Simulation summary

formula & space group & functional & result \\
\hline
tetragonal LiNi2ZnH6 & No. 123 & r2SCAN & conventional cell volume (Z = 1) 67.40 Å³ \\
trigonal YScFe2O6 & No. 164 & MACE-MPA-0 (machine-learned potential) & cell volume (10 atoms) 124.7 Å³; volume per atom 12.47 Å³ \\
tetragonal SrPd2Zn2 & No. 139 & r2SCAN & conventional cell volume (Z = 2) 199.0 Å³; volume per atom 19.90 Å³ \\
tetragonal HfSn3O8 & No. 89 & MS-B86bl & volume of the unit cell (Z = 1) 135.8 Å³ \\
trigonal HfPtVS6 & No. 149 & r2SCAN+D3(BJ) & unit cell volume (Z = 1) 178.8 Å³ \\
rhombohedral Rb3TeO3F3 & No. 146 & PBEsol & volume of the unit cell (hexagonal axes, 30 atoms) 569.6 Å³; volume per atom 18.99 Å³ \\
tetragonal Sr2Cu2InSi & No. 99 & PBEsol & unit cell volume 139.4 Å³; number of atoms in the cell 6; volume per atom 23.24 Å³ \\
AlBP2 & Pmn21 & MACE-MPA-0 (machine-learned potential) & conventional cell volume (8 atoms) 126.0 Å³ \\
orthorhombic Au9CuAg2 & No. 65 & HSE06 & conventional cell volume (24 atoms) 411.3 Å³ \\
orthorhombic MgHg2Se3 & No. 44 & r2SCAN+rVV10 & unit cell volume 335.3 Å³; number of atoms in the cell 12; volume per atom 27.94 Å³ \\
tetragonal SrRh2Ga2 & No. 129 & MACE-MPA-0 (machine-learned potential) & unit-cell volume (Z = 2) 195.7 Å³ \\
monoclinic RhPd2Pt2 & No. 12 & MACE-MPA-0 (machine-learned potential) & unit cell volume 151.8 Å³; number of atoms in the cell 10 \\